First-principles data

barium pyrovanadate (Ba₂V₂O₇) in #2 by r2SCAN -> hull distance 48 meV atom⁻¹, cohesive energy per atom 6.03 eV per atom, density 4.57 g cm⁻³
In₂VO₅ (indium vanadium oxide) in #33 by HSE06 -> max. abs. magnetic moment per V atom (within atomic spheres) 0.74 μ_B
intermetallic CoNi₃Pt in #11 by r2SCAN -> DOS at the Fermi level (SOC included) 1.19 per eV per atom, cohesive energy Ec including the spin-orbit interaction 4.71 eV per atom
TiRu₃Si₂ (titanium ruthenium silicide) in #123 by r2SCAN -> formation energy per atom -0.74 eV per atom
InₓGa₁₋ₓSe (x = 0.104) in #160, randomly mixed alloy by HSE06 -> computed SOC-corrected band gap 1.73 eV, computed band gap bowing parameter 0.30 eV
SrTiVO₅ (strontium titanium vanadium oxide) in #15 by r²SCAN+U -> average QTAIM charge of Sr 1.65 e, average QTAIM charge of Ti 2.41 e, average QTAIM charge of V 2.11 e, average QTAIM charge of O -1.23 e
Hf₂Te(100)/ZnWO₄(110) interface by r²SCAN+rVV10 with HSE06 band edges (remark: this method failed a lab check: a barrier's change between two metals on one substrate) -> n-type Schottky barrier 0.39 eV, p-type Schottky barrier 3.96 eV
Rb₇Au₅O₂ (rubidium gold oxide) in #71, CB electrons by r²SCAN + spin-orbit coupling (remark: The undoped crystal's own electrons and holes change the coefficient by 10 μV/K or more up to 10¹⁸ per cm³ at 900 K, and the second set's often at heavier doping and lower temperature too. Those values hang on the gap, and on giving electrons and holes the same relaxation time. r2SCAN usually makes a gap too narrow) -> S (600 K, doping 1e+18 cm⁻³) -481 μV K⁻¹, S (600 K, doping 1e+19 cm⁻³) -290 μV K⁻¹, S (600 K, doping 1e+20 cm⁻³) -133 μV K⁻¹, S (600 K, doping 1e+21 cm⁻³) -46 μV K⁻¹
interface of SrHfO₃ with KNbO₃ grown on Sr₀.₅Pb₀.₅HfO₃(001) by a dielectric-dependent hybrid + spin-orbit coupling -> band offset VBM(first layer) − VBM(second layer) -0.755 eV, computed Eg(first layer) 6.438 eV, computed Eg(second layer) 2.697 eV
strontium yttrium ruthenate (Sr₂YRuO₆) in #225 by r²SCAN + spin-orbit coupling -> MCA constant 0.17 MJ/m³, magnetocrystalline anisotropy energy 0.15 meV per magnetic atom
intermetallic CaMnAu₂ in #225 by r2SCAN -> N(E) within ~0.2 eV of EF 0.501 states/eV per atom, average band velocity magnitude at EF 7.658 10⁵ m/s, spin polarisation of the electronic states near the Fermi level -31.68 %, largest local spin magnetic moment μ_spin 4.344 μ_B
alpha-quartz SiO2 in P3221, Hf on Si's site next to interstitial K by HSE06 (remark: the host may rearrange around Hf_Si–K_i(0)) -> metastable charge-state transition level (+/0) referenced to the VBM 6.78 eV, metastable donor ionization energy (+/0) 1.00 eV